Simulation summary

tetragonal Ir2Ti2Ca (No. 139) by r²SCAN-L → conventional cell volume (10 atoms) 195.4 Å³